Simulation summary

Calculations on amorphous Nb50Ti50 oxide with r2SCAN+rVV10 (remark: a learned potential made the glass) yield a Cahill-Pohl lower limit to the thermal conductivity at 300 K of 1.0 W/mK, a Cahill minimum lattice thermal conductivity κ_min at high temperature of 1.2 W/mK, a longitudinal sound velocity of 5.41 km/s and a transverse speed of sound of 2.95 km/s.

Calculations on amorphous Ge23Se53S24 with r2SCAN+rVV10 (remark: a learned potential made the glass; its conductivities tend to be high) yield a Cahill-Pohl lower limit to the thermal conductivity at 300 K of 0.26 W/mK, a Cahill minimum lattice thermal conductivity κ_min at high temperature of 0.26 W/mK, a longitudinal sound velocity of 2.17 km/s and a transverse speed of sound of 1.18 km/s.